Simulation summary

Q: What does PET-OMat-S (machine-learned potential) give for NbO<sub>8</sub>SnV<sub>2</sub> (space group Immm, No. 71)?
A: The unit cell volume (24 atoms) is 276.0 Å³ and the volume per atom is 11.50 Å³.